Computed values

With DFT (r2SCAN), we obtain for NaNi$_2$FeO$_6$ (space group Cmcm) a cell volume V of 469.2 Å³, a number of atoms in the cell of 40 and a volume per atom of 11.73 Å³.

Calculations on Cs$_3$AuF$_7$ (space group P4/mbm) with DFT (r2SCAN) yield a cell volume V (Z = 2) of 460.2 Å³ and a volume per atom of 20.92 Å³.

With rev-vdW-DF2, we obtain for PbB$_2$O$_3$F$_2$ (space group P31m) a cell volume V of 83.69 Å³ and a number of formula units Z of 1.

Calculations on ZrTi$_2$O (space group Cmmm) with DFT (r2SCAN) yield a cell volume V (Z = 2) of 118.4 Å³.